{"formula": "VCoPt2", "sg": "P4/mmm", "xc": "r²SCAN", "remark": "metallic, and in good metals electrons carry most of the heat", "bulk over shear modulus": 1.73, "longitudinal sound speed [km/s]": 5.07, "transverse sound speed [km/s]": 2.90, "mean sound speed [km/s]": 3.22, "Debye temperature [K]": 400, "minimum lattice thermal conductivity [W/(m K)]": 1.1}
{"formula": "RhNi7", "sg": "Fm-3m", "xc": "r²SCAN", "remark": "metallic, and in good metals electrons carry most of the heat", "bulk over shear modulus": 2.06, "longitudinal sound speed [km/s]": 6.13, "transverse sound speed [km/s]": 3.33, "mean sound speed [km/s]": 3.71, "Debye temperature [K]": 496, "minimum lattice thermal conductivity [W/(m K)]": 1.4}